Computed values

Formula, Symmetry, Functional, DOS at the Fermi level [per eV per atom]
tetragonal MnCu4Zn15, No. 123, r2SCAN, 0.23
CaGeSi, R-3m, r2SCAN, 0.17
monoclinic CrSeS, No. 11, r2SCAN+rVV10, 0.50
orthorhombic Fe3Pd4Au, No. 51, r2SCAN, 0.53
orthorhombic CaSc4Sb5, No. 71, r2SCAN+rVV10, 0.22
tetragonal Y5GaSe4, No. 87, r2SCAN, 0.30
tetragonal Ba2Mg4InGe3, No. 115, r2SCAN, 0.29
rhombohedral CsRu2O8, No. 166, r2SCAN, 0.64
orthorhombic Ru5Al6, No. 71, r2SCAN, 0.62
Ba4Pt3, I-43d, r2SCAN, 0.49
tetragonal La3Rh7B2, No. 139, r2SCAN, 0.68
monoclinic Sr2AuZnN, No. 11, r2SCAN, 0.36
Ti5B2Bi, I4/mcm, r2SCAN, 0.89
Ba2IrInN, P4/mmm, r2SCAN+rVV10, 0.47
monoclinic La3Mg7Sn4, No. 12, r2SCAN, 0.29
monoclinic La6Co3Cu, No. 11, r2SCAN, 0.62
Ba2Pd6GeBi, C2/m, r2SCAN, 0.42
TiAgZn6, Amm2, r2SCAN, 0.36
orthorhombic Sr4Pt3Zn, No. 25, r2SCAN, 0.42
cubic PdZr2S4, No. 227, r2SCAN, 0.13
YRh2In, Fm-3m, r2SCAN, 0.25
tetragonal Sc4In, No. 87, r2SCAN, 0.75
monoclinic CoNi, No. 5, r2SCAN, 0.92
CrAu4, I4/m, r2SCAN, 0.25